Calculated properties

At the r²SCAN level, cubic Ni2GaAl [Fm-3m, #225] shows a density of 7.53 g/cm^3, a ΔE vs. competing phases of 18 meV atom⁻¹, a cohesive energy of the solid of 4.46 eV per atom and a density of states at the Fermi energy of 0.41 per eV per atom.
At the r2SCAN+U level, CdMn7In16O32 [P-43m] shows a density of 6.34 g/cm^3 and a ΔE vs. competing phases of 1 meV atom⁻¹.
According to r²SCAN, GaSiO3 [C2/c] has a density of 4.33 g/cm^3, a ΔE vs. competing phases of 199 meV atom⁻¹ and a cohesive energy of the solid of 5.53 eV per atom.
According to r²SCAN, amorphous FeZrSc (atomic ratio Fe:Zr:Sc = 69:19:12) (remark: a learned potential made the glass) has a density of 6.67 g/cm^3.
At the r²SCAN level, LiNbO3-type magnesium titanate shows a density of 3.92 g/cm^3, a ΔE vs. competing phases of 21 meV atom⁻¹ and a cohesive energy of the solid of 6.20 eV per atom. In experiments on MgTiO3 (rhombohedral, R-3), the density is 3.84 g/cm³.
According to r²SCAN, orthorhombic MnCo3 [Pmmn, #59] has a density of 8.27 g/cm^3, a cohesive energy of the solid of 4.28 eV per atom and a density of states at the Fermi energy of 0.862 per eV per atom.
At the r²SCAN level, hexagonal Sc2CS [P63/mmc, #194] shows a density of 3.62 g/cm^3, a cohesive energy of the solid of 6.20 eV per atom and a density of states at the Fermi energy of 0.015 per eV per atom.
At the r²SCAN level, cubic LaCu3Rh4O12 [Im-3, #204] shows a density of 7.50 g/cm^3.
According to r2SCAN+rVV10, orthorhombic Cu6InP3 [Pmm2, #25] has a density of 6.41 g/cm^3, a ΔE vs. competing phases of 66 meV atom⁻¹ and a density of states at the Fermi energy of 0.35 per eV per atom.
At the r²SCAN level, trigonal CdHgZn4S6 [P3m1, #156] shows a density of 4.924 g/cm^3, an average nearest-neighbour interatomic distance of 2.377 angstrom, a unit cell dimension a of 3.911 angstrom, a cell parameter along the c axis of 19.52 angstrom and a S-site bond length averaged over the 4 nearest neighbours of 2.414 angstrom.
At the r2SCAN+rVV10 level, amorphous Si–Mg–O–N (30.7 at.% Si, 5.4 at.% Mg, 58.2 at.% O and 5.8 at.% N) (remark: a learned potential made the glass) shows a density of 2.471 g/cm^3, a Young modulus of 85.346 GPa, an average cation CN of 4.059, an avg. bond length of 1.698 angstrom and a per-atom formation energy of -2.753 eV per atom.
According to r²SCAN, cubic Sr4Ru6O18F [I23, #197] has a density of 5.53 g/cm^3.
At the rev-vdW-DF2 level, orthorhombic BeAlB4 [Cmcm, #63] shows a density of 2.71 g/cm^3, a ΔE vs. competing phases of 23 meV atom⁻¹ and a density of states at the Fermi energy of 0.10 per eV per atom.
According to r²SCAN, hexagonal RhSn [P-62m, #189] has a density of 9.45 g/cm^3, a ΔE vs. competing phases of -56 meV atom⁻¹, a cohesive energy of the solid of 4.84 eV per atom and a density of states at the Fermi energy of 0.22 per eV per atom.
According to r2SCAN+rVV10, amorphous Ta–Al–O (25.8 at.% Ta, 3.9 at.% Al and 70.3 at.% O) (remark: a learned potential made the glass) has a density of 7.095 g/cm^3, a Young modulus of 88.295 GPa, an average cation CN of 5.372, an avg. bond length of 1.937 angstrom and a per-atom formation energy of -3.033 eV per atom.
At the r2SCAN+rVV10 level, monoclinic FePdSb4 [P2/m, #10] shows a density of 8.30 g/cm^3, a ΔE vs. competing phases of 25 meV atom⁻¹, a cohesive energy of the solid of 3.58 eV per atom and a density of states at the Fermi energy of 0.19 per eV per atom.